Simulation summary

Within r²SCAN+rVV10, orthorhombic C2H2O4Pb in P212121, #19 is found to have a splitting of the top two valence bands of 0.02 eV. Within r2SCAN, Na4PdGeO6 in C2 is found to have a splitting of the top two valence bands of 0.19 eV. Within r²SCAN+rVV10, C6H10N8O8Zn3 in P21/c is found to have a splitting of the top two valence bands of 0.00 eV. Within r2SCAN, monoclinic Bi4ZnO9 in P2/c, #13 is found to have a splitting of the top two valence bands of 0.00 eV. Within r²SCAN+rVV10, monoclinic CsRbSiSeS2 in C2/m, #12 is found to have a splitting of the top two valence bands of 0.01 eV. orthorhombic CaAlF5 in Immm, #71 was studied in r2SCAN, where its splitting of the top two valence bands equals 0.05 eV. Within r²SCAN+rVV10, tetragonal Ba2Ca2Sb2O in I4/mmm, #139 is found to have a splitting of the top two valence bands of 0.00 eV. Within r²SCAN+rVV10, triclinic C16H12ClN3S in P-1, #2 is found to have a splitting of the top two valence bands of 0.20 eV. monoclinic AlBr3 in P21/c, #14 was studied in r²SCAN+rVV10, where its splitting of the top two valence bands equals 0.00 eV. tetragonal CsRb2ZnCl5 in I4/mcm, #140 was studied in r²SCAN+rVV10, where its splitting of the top two valence bands equals 0.02 eV. tetragonal SbCl3F2 in I-4, #82 was studied in r²SCAN+rVV10, where its splitting of the top two valence bands equals 0.01 eV. Within r2SCAN, tetragonal Cd5OS4 in I-4m2, #119 is found to have a splitting of the top two valence bands of 0.00 eV.